First-principles data

Crystal	Space group	Case	Functional	Surface energy γ [J m-2]
RbSrCl₃	Pnma	(001) face, slab thickness = 3.8 Å	r²SCAN	0.29